We ran r²SCAN+rVV10 on triclinic Mg3ZnTe4 (space group P1) and found that its net magnetic moment is 0.00 μB/formula unit.